Simulation summary

Compound, Space group, Case, Method, Remark, Result
Ga7P6As, Cm, -, evGW0@r²SCAN, -, computed widest gap in the density of states around EF 2.001 eV; computed HOMO-LUMO energy gap ΔEHL 2.001 eV
CdInAlSe4, I-4, -, PBEsol, -, electron band mass 0.15 m_0
SnNaN, P63mc, -, "r²SCAN, of the electrons alone, at long wavelengths", -, birefringence magnitude 0.639; refractive index 2.728
TiZnCu2S4, I-42m, -, PBEsol, doubtful, average electronic part of the relative permittivity 11.43; static refractive index n(0) averaged over directions 3.381
La3GeBi, Cmcm, -, r²SCAN+rVV10, -, formation enthalpy -0.95 eV/atom
C14H13Cl2NO2S, P-1, -, r²SCAN+rVV10 shifted to the HSE06 gap, -, n∞ 1.79; ε∞ 3.20; refractive index at 589 nm 1.83; birefringence in the long-wavelength limit 0.317; double refraction for 589 nm light 0.355; constringence 23
Na2CuZrO4, C2/m, -, "a learned potential, harmonic, on a structure that the potential relaxed and DFT didn't", -, "minimum optical mode frequency at Γ from a machine-learning force field (MLFF, imaginary modes negative) 138 1/cm; maximum phonon frequency at Γ from a machine-learned interatomic potential (no NAC) 619 1/cm; phonon ω_min over cell-doubling q (ML potential, < 0 if imaginary) 68 1/cm; most negative phonon frequency (MLIP, 0 if no imaginary modes) 0 1/cm; phonon ω_max (MLIP) 677 1/cm; mean phonon frequency ⟨ω⟩ (MLIP) 313 1/cm"
BeZnSeTe, R3m, +4.5% uniaxial strain along [1-100], MACE-MPA-0 (machine-learned potential), -, "total energy per atom referenced to zero strain 12.65 meV atom⁻¹; σ (uniaxial, tension positive) 3.861 GPa"
YbFe2Ge2, I4/mmm, -, HSE06, doubtful: the result may owe much to the strain of another method's geometry, maximum local spin moment 2.688 μ_B
Ni4BC, I422, -, BEEF-vdW, -, volume 8.8 Å3/atom
SbAlF6, R-3, fixed IrAlF6 cell, HSE06, without LO-TO splitting, highest phonon wavenumber at q = 0 (without LO–TO splitting) 616 1/cm
Be2Sn2As3P, C2, -, r²SCAN+rVV10, -, volume 21.4 Å3/atom